Calculations on amorphous Hf60La27Si13 oxide with r²SCAN+rVV10 (remark: a learned potential made the glass) yield a mean Z*_Hf of 4.83 e, a mean Z*_La of 4.19 e, a mean Z*_O of -2.41 e and a mean Z*_Si of 3.34 e.
With r²SCAN+rVV10, we obtain for amorphous La-Nb-Zr-Hf-O (cation ratio La:Nb:Zr:Hf = 50:24:21:5) (remark: a learned potential made the glass) a mean Z*_Hf of 4.84 e, a mean Z*_La of 4.29 e, a mean Z*_Nb of 5.62 e, a mean Z*_O of -2.55 e and a mean Z*_Zr of 4.97 e.